Calculations on tetragonal YCoC in P42/mmc with BEEF-vdW (remark: doubtful) yield a conventional cell volume (6 atoms) of 91.18 Å³.
Calculations on tetragonal TiVC in I-42d with r²SCAN yield a conventional cell volume of 288.0 Å³ and a number of atoms in the cell of 24.
Calculations on rhombohedral CaCdFe4O8 in R3m with GGA-PBE yield a conventional cell volume (hexagonal axes, Z = 3) of 499.8 Å³.
With r²SCAN, we obtain for monoclinic Gd3ReO8 in P21/c a conventional cell volume (Z = 4) of 601.0 Å³.
With r²SCAN, we obtain for monoclinic ordered Mg0.25Zn0.75Se0.5S0.25Te0.25 in Cm a conventional cell volume (16 atoms) of 387.0 Å³ and a volume per atom of 24.19 Å³.
With LDA, we obtain for AlGa in R-3m a conventional cell volume (hexagonal axes) of 97.88 Å³ and a number of formula units Z of 3.
With GGA-PBEsol, we obtain for tetragonal Ag4SiO4 in P42/n a conventional cell volume of 254.2 Å³ and a number of atoms in the cell of 18.
With r²SCAN+rVV10, we obtain for tetragonal FrI2F in P4/mmm a conventional cell volume of 154.3 Å³, a number of atoms in the cell of 4 and a volume per atom of 38.57 Å³.
With r²SCAN, we obtain for orthorhombic Sc2PtAgAl4 in Amm2 a conventional cell volume of 280.9 Å³ and a number of formula units Z of 2.
With SevenNet-l3i5 (machine-learned potential), we obtain for hexagonal Hf3Zr3RuBi2 in P-62m a conventional cell volume of 202.4 Å³, a number of atoms in the cell of 9 and a volume per atom of 22.49 Å³.
With r²SCAN, we obtain for orthorhombic BaV2O5(SeO3) in Pnma a conventional cell volume (48 atoms) of 680.2 Å³ and a volume per atom of 14.17 Å³.
With r²SCAN, we obtain for monoclinic AgP2 in P21/c a conventional cell volume of 227.4 Å³ and a number of atoms in the cell of 12.
With HSE06+D3, we obtain for orthorhombic ZrSnS3 in Pnma a conventional cell volume of 450.8 Å³ and a number of atoms in the cell of 20.
With r²SCAN, we obtain for monoclinic Y5Sc3As4P4 in C2/m a conventional cell volume of 713.5 Å³ and a number of atoms in the cell of 32.
Calculations on CaLaPtCu in Amm2 with GGA-PBEsol yield a conventional cell volume (8 atoms) of 187.3 Å³.
Calculations on tetragonal Li2ZnSiS4 in I-4 with optB88-vdW yield a conventional cell volume (Z = 2) of 311.3 Å³ and a volume per atom of 19.46 Å³.